PBEsol gives Ge6Si3C [I-4m2, no. 119] a unit cell volume of 390.4 Å³ and a number of atoms in the cell of 20. r2SCAN gives SrNd2Ga2O7 [P42/mnm, no. 136] a unit cell volume of 600.5 Å³, a number of formula units Z of 4 and a volume per atom of 12.51 Å³. PET-OMat-S (machine-learned potential) predicts that LaScH4 [R-3m, no. 166] has a unit cell volume (hexagonal axes, 18 atoms) of 216.2 Å³. r2SCAN gives AgBiS2 [P3121, no. 152] a unit cell volume (Z = 3) of 279.6 Å³. r2SCAN gives Sn3Pb5O12 [P1] a unit cell volume of 297.6 Å³ and a number of atoms in the cell of 20. PBEsol gives MgHfRuCu [F-43m, no. 216] a unit cell volume of 249.6 Å³ and a number of atoms in the cell of 16. r2SCAN predicts that YMnNi [P21/m] has a unit cell volume of 111.8 Å³ and a number of formula units Z of 2. r²SCAN+rVV10 predicts that BaWC2 [P1, no. 1] has a unit cell volume of 612.2 Å³ and a number of atoms in the cell of 32. N12 gives Co3Ge [I4/mmm, no. 139] a unit cell volume of 86.43 Å³ and a number of atoms in the cell of 8. r2SCAN gives Ba2SrAg3O6 [C2/m, no. 12] a unit cell volume of 386.7 Å³ and a number of atoms in the cell of 24. r2SCAN predicts that Ti3MnC3N [Pm-3m, no. 221] has a unit cell volume of 77.36 Å³ and a number of atoms in the cell of 8. PBEsol predicts that ScHf4AlN2 [P-6m2, no. 187] has a unit cell volume of 131.0 Å³ and a number of formula units Z of 1. r2SCAN predicts that Sr4PbO5 [C2/m, no. 12] has a unit cell volume (Z = 2) of 345.2 Å³. r²SCAN+rVV10 predicts that SrCa2LaRu [P4/mmm, no. 123] has a unit cell volume (5 atoms) of 178.4 Å³. PBEsol gives Cr2Tl [I4/mmm, no. 139] a unit cell volume of 87.84 Å³ and a number of formula units Z of 2. revPBE predicts that body-centered cubic K has a unit cell volume (2 atoms) of 134.4 Å³. r2SCAN gives Si3Ge7 [I-4m2, no. 119] a unit cell volume of 438.6 Å³, a number of formula units Z of 2 and a volume per atom of 21.93 Å³. rigid-ion Morse (force field) predicts that SrCaSn2O6 [P4/mmm, no. 123] has a unit cell volume of 132.0 Å³, a number of formula units Z of 1 and a volume per atom of 13.20 Å³. r2SCAN gives BaYCuSe3 [Cmcm, no. 63] a unit cell volume (Z = 4) of 622.8 Å³ and a volume per atom of 25.95 Å³. r2SCAN gives KCu2Rh6O12 [C2/m, no. 12] a unit cell volume (42 atoms) of 543.5 Å³. rVV10 gives Ni7Ge [P-6m2] a unit cell volume of 91.01 Å³ and a number of atoms in the cell of 8. r²SCAN+U gives BaMnTcO6 [P312, no. 149] a unit cell volume of 128.3 Å³ and a number of formula units Z of 1. r²SCAN+rVV10 predicts that MgSnO2 [P4mm, no. 99] has a unit cell volume (4 atoms) of 69.18 Å³ and a volume per atom of 17.30 Å³. r2SCAN predicts that Si4O8Se [P1, no. 1] has a unit cell volume (39 atoms) of 613.9 Å³.